{"formula": "IrNiSi2", "sg": "Pmm2, #25", "xc": "optB88-vdW", "cell volume V (Z = 1) [Å³]": 51.96, "volume per atom [Å³]": 12.99}